DFT results

Cs₄RbAgO₂Te in P4/mmm | PBEsol (remark: doubtful) | mean high-frequency relative permittivity: 3.742 | long-wavelength index of refraction (isotropic average): 1.934
Rh4Pd5Si4 in I4/m | r²SCAN | density of states at the Fermi energy: 0.54 per eV per atom
melt-quenched amorphous 60.6ZrO₂–21.2Nb₂O₅–18.2TiO₂ (mol%) | r²SCAN+rVV10 (remark: a learned potential made the glass; this method failed its lab check; its conductivities tend to be low) | κ_AF at 100 K: 0.465 W/mK | κ_AF at 150 K: 0.665 W/mK | κ_AF at 200 K: 0.808 W/mK | κ_AF at 250 K: 0.910 W/mK | κ_AF at 400 K: 1.07 W/mK | κ_AF at 500 K: 1.13 W/mK
La₆Pt₄Sn in Cmcm, recoil-free γ-ray resonance absorption by tin-119 | r²SCAN | isomer shift (IS) at the Sn site relative to CaSnO₃ or SnO₂: 1.95 mm/s | Sn quadrupole splitting: 0.68 mm/s | V_zz(Sn): -8.07 ×10²¹ V/m² | asymmetry parameter of the electric field gradient at Sn: 0.25